Simulation summary

DFT-r2SCAN gives TiV3Mo4 (P4/mmm) an energy above the convex hull of 40 meV/atom, a cohesive energy per atom of 5.24 eV atom⁻¹, a DOS(E_F) of 1.05 per eV per atom, an unrenormalized Sommerfeld coefficient γ_0 of 19.76 mJ/(mol K²) and a D_calc of 8.31 g/cm³. DFT-r2SCAN predicts that Zn2Ag5Ba5 (C2/m) has an energy above the convex hull of 48 meV/atom, a cohesive energy per atom of 2.51 eV atom⁻¹, a DOS(E_F) of 0.71 per eV per atom, an unrenormalized Sommerfeld coefficient γ_0 of 20.2 mJ/(mol K²) and a D_calc of 5.76 g/cm³. DFT-r2SCAN gives Ga2Pd4La (P42/mnm) an energy above the convex hull of 51 meV/atom, a cohesive energy per atom of 4.49 eV atom⁻¹, a DOS(E_F) of 0.40 per eV per atom, an unrenormalized Sommerfeld coefficient γ_0 of 6.65 mJ/(mol K²) and a D_calc of 9.42 g/cm³. DFT-r2SCAN predicts that Ra2NdPtO6 (Fm-3m) has an energy above the convex hull of 0.0 meV/atom, a DOS(E_F) of 0.57 per eV per atom, an unrenormalized Sommerfeld coefficient γ_0 of 13.5 mJ/(mol K²), a D_calc of 9.26 g/cm³ and a net magnetisation without the 4f contribution of 1 μB per formula unit.